{"compound": "C8H10ClN3O", "space_group": "P-1", "method": "r2SCAN+rVV10", "stiffness coefficient c44 [GPa]": 5.1, "stiffness coefficient c55 [GPa]": 6.0, "stiffness coefficient c66 [GPa]": 9.8, "stiffness coefficient c14 [GPa]": 3.4, "stiffness coefficient c15 [GPa]": -1.3, "stiffness coefficient c16 [GPa]": 11.0}
{"compound": "Ni12SiSb3", "space_group": "P4/mmm", "method": "r2SCAN", "distance between nearest nickel atoms [Å]": 2.44, "minimum Ni–Si interatomic distance [Å]": 2.44, "minimum Ni–Sb interatomic distance [Å]": 2.58}
{"compound": "ZrTi2Sn", "space_group": "Cmcm", "method": "r2SCAN", "remark": "metallic, and in good metals electrons carry most of the heat", "bulk-to-shear modulus ratio": 1.96, "longitudinal sound velocity vL [km s⁻¹]": 5.51, "vt [km s⁻¹]": 3.04, "average elastic wave velocity vm [km s⁻¹]": 3.38, "θD [K]": 370, "minimum lattice contribution to the thermal conductivity [W/m-K]": 0.87}
{"compound": "Sc-Rh-Cu-Al compound Sc4RhCu2Al", "space_group": "R-3m", "method": "PET-OMat-S (machine-learned potential)", "bulk modulus B0 [GPa]": 94}
{"compound": "Hf-Ir-Zn compound Hf4Ir5Zn", "space_group": "P4/mmm", "method": "r2SCAN", "wavelength at the reflectance minimum [nm]": 500, "reflectivity at the bottom of the spectral dip [%]": 41}
{"compound": "C36H30As2N2O4Pd", "space_group": "P-1", "method": "r2SCAN+rVV10", "magnitude of e²qQ/h at the As site [MHz]": 103, "highest zero-field quadrupole resonance frequency of the As nuclei [MHz]": 51.7}
{"compound": "Mn6O7F5", "space_group": "P1", "method": "r2SCAN+U shifted to the HSE06 gap", "RI at 589 nm (vibration direction 41° from a)": 2.00, "principal index of refraction at λ = 589 nm with vibration direction 39° from c": 2.26, "RI at 589 nm (vibration direction 49° from a)": 2.37}
{"compound": "rubidium thorium fluoride (Rb2ThF6)", "space_group": "P-62m", "system": "Y incorporated on the Th sublattice", "method": "r2SCAN with HSE06 band edges", "remark": "further charges may be stable", "emission linewidth at room temperature for electron capture by the 0 charge state [eV]": 0.98}
{"compound": "Fm-3m Cu(110) on top of I4/mmm Sr4P2O(001), coincidence cell 4", "method": "r2SCAN+rVV10", "remark": "this method failed a lab check: work of separation", "work of separation [J m⁻²]": 1.21}
{"compound": "cobalt rhodium titanium oxide (CoRh2TiO6)", "space_group": "R3", "method": "r2SCAN+U and HSE06", "stiffness coefficient c15 [GPa]": 1.6}
{"compound": "zirconium carbide (Zr3C2)", "space_group": "R-3c", "method": "HSE06", "remark": "without LO-TO splitting", "maximum zone-center phonon frequency (no LO-TO splitting) [cm⁻¹]": 585}
{"compound": "Al4NP2As", "space_group": "R3m", "method": "PBEsol", "arithmetic mean of the Voigt and Reuss shear moduli [GPa]": 37.64, "Young's modulus E in the Hill approximation [GPa]": 99.42, "C11 [GPa]": 136.5, "C12 [GPa]": 73.57, "C13 [GPa]": 54.38, "C33 [GPa]": 197.6}